First-principles data

a dielectric-dependent hybrid with spin–orbit coupling predicts that the BaSnO3/Sr0.5Ba0.5HfO3 heterojunction, coherently strained to (001)-oriented BaSnO3 has a hole barrier from the first layer into the second of -0.0721 eV, a calculated first layer's gap of 3.03 eV and a calculated second layer's gap of 6.00 eV.
DFT (r2SCAN) gives Mg2ZnSn3O6 [Cm] a formation energy of -1.85 eV/atom.
r2SCAN+rVV10 gives hexagonal Si3N4(10-10) on an orthorhombic BaZnF4(110) substrate a work of separation of 1.78 J/m², a shortest distance across of 1.59 Å and an interface dipole of 0.45 eV.
r2SCAN+rVV10 predicts that KBr4 [P-1] has a hole mass (at 9° from [01−1]) of 0.86 m_e, a hole mass (at 8° from [1−1−1]) of 2.9 m_e and a hole mass (at 27° from the normal to the bc plane) of 5.2 m_e.
r2SCAN+rVV10 gives C3H10N10O [P-1] an elastic constant (C45) of -0.5 GPa, an elastic constant (C46) of -3.1 GPa and an elastic constant (C56) of -1.8 GPa.
r2SCAN with spin–orbit coupling predicts that ScInSe3 [Cmc21] (remark: The undoped crystal's own electrons and holes change the coefficient by 10 μV/K or more up to 10¹⁹ per cm³ at 900 K, and the second set's often at heavier doping and lower temperature too. Those values hang on the gap, and on giving electrons and holes the same relaxation time. r2SCAN usually makes a gap too narrow. HSE06 gives these bands a gap of 1.29 eV) has a undoped conductivity over relaxation time (a, 600 K) of 0.0016 ×10¹⁸ per Ω m s, a undoped conductivity over relaxation time (a, 900 K) of 0.048 ×10¹⁸ per Ω m s, a undoped conductivity over relaxation time (b, 600 K) of 0.0018 ×10¹⁸ per Ω m s, a undoped conductivity over relaxation time (b, 900 K) of 0.039 ×10¹⁸ per Ω m s, a undoped conductivity over relaxation time (c, 600 K) of 0.0029 ×10¹⁸ per Ω m s and a undoped conductivity over relaxation time (c, 900 K) of 0.081 ×10¹⁸ per Ω m s.
r2SCAN+rVV10 predicts that FrP [P212121] has a volume of 36.3 Å³/atom.
r2SCAN+rVV10 predicts that Sc(0001) on bixbyite-structured In2O3(110) (remark: the interface didn't stay intact; this method failed its lab check) has a work of separation of 5.98 J/m², a work of adhesion (at most twice the metal's surface energy) of 3.00 J/m² and a contact angle of 0 degrees.
DFT (PBEsol) predicts that Cu2ZnBr4 [P-42m] (remark: without LO-TO splitting) has a highest zone-center phonon frequency of 207 cm-1.
DFT (r2SCAN) predicts that Mg2ZrIr [F-43m] has a states at the Fermi level per eV per atom of its element (Zr 4d) of 2.48 and a states at the Fermi level per eV per atom of its element (Ir 5d) of 0.81.
DFT (PBEsol) gives CrIr [P4/mmm] (in the VIr lattice) an elastic constant C13 of 167.8 GPa, an elastic constant C33 of 449.0 GPa, an elastic constant C44 of 204.3 GPa, a largest spin moment on one atom of 0.000 μB, a Poisson's ratio (Hill average) of 0.227 and a longitudinal speed of sound in a polycrystal of 5.662 km/s.
strained cells' levels (r2SCAN, without spin-orbit coupling) gives La2MoO6 [I41/acd] an electrons' deformation potential of 3.0 eV.